DFT results

With r2SCAN, we obtain for BaSnF4 (barium tetrafluorostannate) in R-3m, no. 166 a distance to the next valence band of 2.46 eV.

With r²SCAN+rVV10, we obtain for C$_{26}$H$_{29}$HgNO$_3$ in P1 a distance to the next valence band of 0.25 eV.

With r2SCAN, we obtain for CaBi2F8 in C2/m a distance to the next valence band of 0.24 eV.

Calculations on K$_2$TbYTe$_4$ in P2/m with r²SCAN+rVV10 yield a distance to the next valence band of 0.00 eV.

Calculations on Cs$_4$AuH$_3$ in Pmmm with r²SCAN+rVV10 yield a distance to the next valence band of 0.26 eV.

With r2SCAN, we obtain for Ca6Si3O11(OH)2 in P-1 a distance to the next valence band of 0.01 eV.

With r²SCAN+rVV10, we obtain for TlPbBr2Cl in Cmcm a distance to the next valence band of 0.03 eV.

With r2SCAN, we obtain for MgAl$_4$S$_7$ in Pmn2$_1$ a distance to the next valence band of 0.00 eV.

With r2SCAN, we obtain for CuTaS$_3$ in Pnma a distance to the next valence band of 0.00 eV.

With r²SCAN+rVV10, we obtain for NaPb$_2$GaBr$_6$ in R3 a distance to the next valence band of 0.74 eV.

Calculations on Rb$_3$La$_2$NdO$_6$ in C2/m with r2SCAN yield a distance to the next valence band of 0.00 eV.

Calculations on La$_2$CuGaSe$_5$ in Cmc2$_1$ with r²SCAN+rVV10 yield a distance to the next valence band of 0.00 eV.

With r²SCAN+rVV10, we obtain for TlPaSe3 in R-3 a distance to the next valence band of 0.62 eV.

Calculations on Ca$_2$YbAsCl$_3$ in P4/mmm with r²SCAN+rVV10 yield a distance to the next valence band of 0.00 eV.

Calculations on C$_{17}$H$_{12}$O$_4$ in P-1 with r²SCAN+rVV10 yield a distance to the next valence band of 0.19 eV.

With r²SCAN+rVV10, we obtain for AgScTe2 in P-4m2 a distance to the next valence band of 0.00 eV.

With r²SCAN+rVV10, we obtain for CsK$_5$I$_6$ in C2/m a distance to the next valence band of 0.00 eV.

With r2SCAN, we obtain for Cs$_2$NaAsF$_6$ in Fm-3m a distance to the next valence band of 2.43 eV.

With r²SCAN+rVV10, we obtain for Cs$_2$H$_2$Te in C2/c a distance to the next valence band of 0.00 eV.

With r2SCAN, we obtain for Ba(ClO$_3$)$_2$·H$_2$O in C2/c a distance to the next valence band of 0.00 eV.

Calculations on potassium praseodymium erbium telluride (K3Pr2ErTe6) in C2/m, #12 with r²SCAN+rVV10 yield a distance to the next valence band of 0.00 eV.

Calculations on Ba6BiAs2P in P21/c with r²SCAN+rVV10 yield a distance to the next valence band of 0.00 eV.

With r²SCAN+rVV10, we obtain for RbLuPo$_2$ in R-3m a distance to the next valence band of 0.00 eV.

With r2SCAN, we obtain for BiGaO$_3$ in R3c a distance to the next valence band of 0.00 eV.